Computed values

r2SCAN predicts that the 197Au Mössbauer spectrum of CaLaAuIn in F-43m has a nuclear quadrupole splitting of Au of 0.00 mm/s.